Computed values

Ca₄I₅P in #139
functional: LDA
unit cell volume (Z = 2): 729.4 Å³